Computed values

formula	symmetry	system	method	remark	result
Ti2W2Si3Ge	#6	-	r²SCAN+SOC	-	density of electronic states g(E) within roughly 0.2 eV on either side of the Fermi level 0.458 states/eV per atom
PCl5	#129	-	LDA	-	electron effective mass m* 0.55 m₀
ordered HgTe0.8S0.2	#160	electrons as charge carriers	r²SCAN+SOC	The undoped crystal's own electrons and holes change the coefficient by 10 μV/K or more up to 10¹⁹ per cm³ at 300 K, up to 10²⁰ at 600 K and up to 10²⁰ at 900 K, and the second set's often at heavier doping and lower temperature too. Those values hang on the gap, and on giving electrons and holes the same relaxation time. r2SCAN usually makes a gap too narrow	Seebeck coefficient at 600 K and a carrier concentration of 1e+19 cm⁻³ -40 μV/K; Seebeck coefficient at 600 K and a carrier concentration of 1e+20 cm⁻³ -111 μV/K
Hf5Se8	#12	-	r²SCAN+rVV10	-	modulus of rigidity (G) 43 GPa; Young's modulus 106 GPa
GaHfSc2C	#123	-	r²SCAN	-	bulk modulus B0 124 GPa
GaZn2AgSe4	#121	-	the RPA on the bulk modulus (on r²SCAN's orbitals)	-	B_RPA 64.3 GPa
Pd2FeTi	#139	-	r²SCAN	doubtful	cell volume per atom 14.3 Å³/atom
SnCuAg2	#216	119Sn Mössbauer parameters	r²SCAN	-	isomeric shift of Sn referred to CaSnO3 or SnO2 1.97 mm/s; Mössbauer quadrupole splitting of tin 0.00 mm/s
Au2AgPtPd4	#123	-	r²SCAN	-	worst-axis resistivity scaling figure of merit ρ0 × λ 12.8 ×10⁻¹⁶ Ω m²
WVO4	#2	-	r²SCAN+U	-	energy above the convex hull 35 meV/atom; crystallographic density Dx 7.61 g/cm3
PuBa4S6	#167	-	r²SCAN+rVV10	-	modulus of the Pu atomic spin moment with SO coupling 3.77 μ_B
ZrHfNi2Ge4	P4mm	-	SCAN+rVV10	doubtful: it includes the strain energy of another functional's geometry	enthalpy of formation -0.63 eV per atom
ZrPt2Se4Te2	P3m1	neutral Se-on-Te antisite (next to 3 Pt), 36-atom cell, from the pure elements	rVV10	-	defect formation enthalpy ΔHf -0.08 eV
BeHgSi2P4	I-4	-	DD-PBE0+SOC	-	calculated band gap 1.68 eV
Tl2PbZrSe4	C2/c	-	r²SCAN+rVV10	-	Pugh ratio (K/G) 1.85; longitudinal elastic wave velocity (vl) 3.16 km s⁻¹; sound velocity vT (shear mode) 1.77 km s⁻¹; average sound speed v_avg 1.97 km s⁻¹; characteristic Debye temperature Θ 193 K; κL,min 0.40 W m-1 K-1
kesterite SnZnCu2Se4	-	Al on the Sn site	HSE	-	E(-1/0) - E_VBM 0.03 eV; E_CBM - E(-1/0) 0.96 eV
Zn3MgK2F12	#166	-	r²SCAN	-	number of 3p electrons per potassium atom in filled states 6.0; centre of gravity of the occupied K 3p states with respect to the Fermi energy -10.77 eV; number of 3d electrons per zinc atom in filled states 9.7; centre of gravity of the occupied Zn 3d states with respect to the Fermi energy -4.24 eV; number of 2p electrons per fluorine atom in filled states 5.7; centre of gravity of the occupied F 2p states with respect to the Fermi energy -2.27 eV
C14H12Br2CdN4S2	#2	-	r²SCAN+rVV10	-	cell volume per atom 12.3 Å³/atom
Hg3NI3	#6	-	GGA-PBEsol	-	bulk modulus B0 27 GPa
In2Zn3Se6	#146	-	r²SCAN+rVV10	-	spontaneous polarization 55.9 μC/cm2; switching energy barrier ΔE (upper limit) 117 meV/atom; upper bound on the polar well depth 117 meV/atom; intrinsic coercive field Ec (upper bound) 29.4 MV/cm; total-energy difference E(nonpolar reference) − E(polar) 117 meV/atom
Zn2Ag3Sc	#194	-	r²SCAN	-	shortest Ag–Zn distance 2.61 Å; shortest Sc–Ag distance 2.92 Å
TaFe7O12	#1	-	r²SCAN	-	calculated band gap 0.25 eV
ThRhGa	P-62m	-	r²SCAN	-	maximum phonon frequency 210 cm-1; arithmetic mean of the phonon frequencies 115 cm-1; ΘD from the first moment of the phonon DOS 221 K; maximum phonon gap width Δω_max 20 cm-1; E_ZPE 21.4 meV/atom; specific isochoric heat capacity cv at T = 298 K 0.180 J/g·K
Ta2CuZn3	P63/mmc	(21-30) surface	r²SCAN	-	work function φ 4.34 eV
MoZn5	Cmmm	-	r²SCAN	metallic, and in good metals electrons carry most of the heat	Pugh ratio (K/G) 1.93; longitudinal elastic wave velocity (vl) 5.13 km s⁻¹; sound velocity vT (shear mode) 2.84 km s⁻¹; average sound speed v_avg 3.17 km s⁻¹; characteristic Debye temperature Θ 391 K; κL,min 1.0 W m-1 K-1
InCd2CuS4(001) surface	#121	outermost layer half a plane of Cd, subsurface 2 S	r²SCAN	-	half the trace of the surface stress tensor (tensile positive) 0.0 N/m
SnNa3Si3O9F	#12	-	HSE	-	calculated band gap 5.98 eV
YPS4	#2	600 K	r²SCAN+rVV10	-	phonon frequency at 50% of cumulative κ_lat (grain size 100 nm) 41 cm-1; phonon frequency at 90% of cumulative κ_lat (grain size 100 nm) 161 cm-1
MoY2O6	#142	-	r²SCAN	-	rms vibrational amplitude of yttrium along a single axis at T = 298 K 0.069 Å; rms vibrational amplitude of molybdenum along a single axis at T = 298 K 0.088 Å; rms vibrational amplitude of oxygen along a single axis at T = 298 K 0.097 Å
GaCuCl4	#33	-	r²SCAN	-	enthalpy of formation -1.11 eV per atom
InAu12Pd3	#123	-	r²SCAN	-	CIE L* 82; CIE 1976 a* coordinate 3; CIELAB b* 7; C* 7
VMg3O4	#13	-	r²SCAN+U	-	maximum local spin magnetic moment μ_spin within a sphere 2.20 μ_B